Simulation summary

According to r2SCAN, Ca12Ag6In (Im-3) has a ΔE_hull of 50 meV atom⁻¹, a cohesive energy Ec of 2.60 eV per atom, a D(EF) of 0.78 per eV per atom, a bare electronic specific heat coefficient γ of 34.8 mJ/(mol K²) and a theoretical density of 3.54 g/cc.

According to r²SCAN+rVV10, Bi4CuLa2 (P-4m2) has a ΔE_hull of 10 meV atom⁻¹, a cohesive energy Ec of 4.00 eV per atom, a D(EF) of 0.42 per eV per atom, a bare electronic specific heat coefficient γ of 7.00 mJ/(mol K²), a theoretical density of 9.46 g/cc and a formation energy E_f calculated with spin–orbit coupling (SOC) of -0.756 eV per atom.

According to r2SCAN, Co3Ni3Te8 (R-3m) has a ΔE_hull of 0.0 meV atom⁻¹, a cohesive energy Ec of 3.50 eV per atom, a D(EF) of 0.42 per eV per atom, a bare electronic specific heat coefficient γ of 13.9 mJ/(mol K²), a theoretical density of 7.71 g/cc and a formation energy E_f calculated with spin–orbit coupling (SOC) of -0.191 eV per atom.

At the r2SCAN level, Au2Pd9Co (P4/mmm) shows a ΔE_hull of 9 meV atom⁻¹, a cohesive energy Ec of 4.08 eV per atom, a D(EF) of 0.90 per eV per atom, a bare electronic specific heat coefficient γ of 25.4 mJ/(mol K²), a theoretical density of 12.9 g/cc and a formation energy E_f calculated with spin–orbit coupling (SOC) of -0.046 eV per atom.

At the r2SCAN level, Ag6TeF12 (R-3) shows a ΔE_hull of 73 meV atom⁻¹, a cohesive energy Ec of 3.05 eV per atom, a D(EF) of 0.38 per eV per atom, a bare electronic specific heat coefficient γ of 17.3 mJ/(mol K²), a theoretical density of 5.65 g/cc and a formation energy E_f calculated with spin–orbit coupling (SOC) of -1.460 eV per atom.

At the r2SCAN level, Y2AgGa (Amm2) shows a ΔE_hull of 48 meV atom⁻¹, a cohesive energy Ec of 3.98 eV per atom, a D(EF) of 0.67 per eV per atom, a bare electronic specific heat coefficient γ of 6.28 mJ/(mol K²) and a theoretical density of 6.10 g/cc.

According to r2SCAN, YHf2Pd9 (P4/mmm) has a ΔE_hull of 0.0 meV atom⁻¹, a cohesive energy Ec of 5.38 eV per atom, a D(EF) of 0.12 per eV per atom, a bare electronic specific heat coefficient γ of 3.4 mJ/(mol K²), a theoretical density of 11.99 g/cc and a formation energy E_f calculated with spin–orbit coupling (SOC) of -0.896 eV per atom.

At the r2SCAN level, BiPd2As (R-3m) shows a ΔE_hull of 124 meV atom⁻¹, a cohesive energy Ec of 3.54 eV per atom, a D(EF) of 0.42 per eV per atom, a bare electronic specific heat coefficient γ of 4.00 mJ/(mol K²), a theoretical density of 10.38 g/cc and a formation energy E_f calculated with spin–orbit coupling (SOC) of -0.176 eV per atom.

According to r2SCAN, AuAg2Sr8 (C2/m) has a ΔE_hull of 37 meV atom⁻¹, a cohesive energy Ec of 2.37 eV per atom, a D(EF) of 0.89 per eV per atom, a bare electronic specific heat coefficient γ of 23.1 mJ/(mol K²), a theoretical density of 3.76 g/cc and a formation energy E_f calculated with spin–orbit coupling (SOC) of -0.235 eV per atom.

At the r2SCAN level, Ca5Ag4Sn (P4/mmm) shows a ΔE_hull of 65 meV atom⁻¹, a cohesive energy Ec of 2.89 eV per atom, a D(EF) of 0.64 per eV per atom, a bare electronic specific heat coefficient γ of 15.1 mJ/(mol K²), a theoretical density of 4.86 g/cc and a formation energy E_f calculated with spin–orbit coupling (SOC) of -0.371 eV per atom.

At the r2SCAN level, ZrIn2Al (P4/mmm) shows a ΔE_hull of 112 meV atom⁻¹, a cohesive energy Ec of 3.81 eV per atom, a D(EF) of 0.47 per eV per atom, a bare electronic specific heat coefficient γ of 4.44 mJ/(mol K²) and a theoretical density of 7.02 g/cc.

At the r2SCAN level, YMg8Ni4 (I4/mmm) shows a ΔE_hull of 60 meV atom⁻¹, a cohesive energy Ec of 2.90 eV per atom, a D(EF) of 0.51 per eV per atom, a bare electronic specific heat coefficient γ of 15.5 mJ/(mol K²) and a theoretical density of 3.81 g/cc.

According to r2SCAN, Rh3Y2Si (R-3m) has a ΔE_hull of 23 meV atom⁻¹, a cohesive energy Ec of 5.87 eV per atom, a D(EF) of 0.49 per eV per atom, a bare electronic specific heat coefficient γ of 6.96 mJ/(mol K²) and a theoretical density of 8.28 g/cc.

At the r2SCAN level, ZnAu3Mg4 (P4/mmm) shows a ΔE_hull of 29 meV atom⁻¹, a cohesive energy Ec of 2.80 eV per atom, a D(EF) of 0.29 per eV per atom, a bare electronic specific heat coefficient γ of 5.44 mJ/(mol K²), a theoretical density of 8.98 g/cc and a formation energy E_f calculated with spin–orbit coupling (SOC) of -0.488 eV per atom.

According to r²SCAN+rVV10, Ga4Hg3I4 (C2/m) has a ΔE_hull of 122 meV atom⁻¹, a cohesive energy Ec of 1.98 eV per atom, a D(EF) of 0.03 per eV per atom, a bare electronic specific heat coefficient γ of 0.7 mJ/(mol K²), a theoretical density of 6.37 g/cc and a formation energy E_f calculated with spin–orbit coupling (SOC) of -0.130 eV per atom.

According to r2SCAN, Ga3CuNb2 (P63/mmc) has a ΔE_hull of 10 meV atom⁻¹, a cohesive energy Ec of 4.60 eV per atom, a D(EF) of 0.21 per eV per atom, a bare electronic specific heat coefficient γ of 2.94 mJ/(mol K²) and a theoretical density of 8.57 g/cc.

At the r2SCAN level, Y3Mn2Ni7 (R-3m) shows a ΔE_hull of 0.0 meV atom⁻¹, a cohesive energy Ec of 4.63 eV per atom, a D(EF) of 0.55 per eV per atom, a bare electronic specific heat coefficient γ of 15.5 mJ/(mol K²) and a theoretical density of 7.31 g/cc.

According to r2SCAN, PdAu6In2 (C2/m) has a ΔE_hull of 15 meV atom⁻¹, a cohesive energy Ec of 3.46 eV per atom, a D(EF) of 0.28 per eV per atom, a bare electronic specific heat coefficient γ of 5.94 mJ/(mol K²), a theoretical density of 15.61 g/cc and a formation energy E_f calculated with spin–orbit coupling (SOC) of -0.186 eV per atom.

According to r2SCAN, ReHoBa2O6 (Fm-3m) has a ΔE_hull of 0.0 meV atom⁻¹, a D(EF) of 0.41 per eV per atom, a bare electronic specific heat coefficient γ of 9.7 mJ/(mol K²), a theoretical density of 8.21 g/cc, a net magnetisation without the 4f contribution of 0.00 μB per formula unit and a formation energy E_f calculated with spin–orbit coupling (SOC) of -2.937 eV per atom.

According to r²SCAN+rVV10, Eu6In2NH (Fm-3m) has a ΔE_hull of 0.0 meV atom⁻¹, a cohesive energy Ec of 3.41 eV per atom, a D(EF) of 1.16 per eV per atom, a bare electronic specific heat coefficient γ of 27.3 mJ/(mol K²) and a theoretical density of 7.39 g/cc.

According to r2SCAN, IrCaO3 (Pnma) has a ΔE_hull of 39 meV atom⁻¹, a cohesive energy Ec of 5.41 eV per atom, a D(EF) of 0.32 per eV per atom, a bare electronic specific heat coefficient γ of 3.80 mJ/(mol K²), a theoretical density of 8.15 g/cc and a formation energy E_f calculated with spin–orbit coupling (SOC) of -1.892 eV per atom.

According to r2SCAN, NiCoMg14 (Amm2) has a ΔE_hull of 91 meV atom⁻¹, a cohesive energy Ec of 2.02 eV per atom, a D(EF) of 0.33 per eV per atom, a bare electronic specific heat coefficient γ of 12.3 mJ/(mol K²) and a theoretical density of 2.37 g/cc.

According to r2SCAN, SrFe4Ge6 (I-42m) has a ΔE_hull of 166 meV atom⁻¹, a cohesive energy Ec of 4.00 eV per atom, a D(EF) of 0.48 per eV per atom, a bare electronic specific heat coefficient γ of 12.4 mJ/(mol K²) and a theoretical density of 6.91 g/cc.

According to r2SCAN, BaCoGe2 (Cmcm) has a ΔE_hull of 160 meV atom⁻¹, a cohesive energy Ec of 3.94 eV per atom, a D(EF) of 0.40 per eV per atom, a bare electronic specific heat coefficient γ of 3.76 mJ/(mol K²) and a theoretical density of 6.32 g/cc.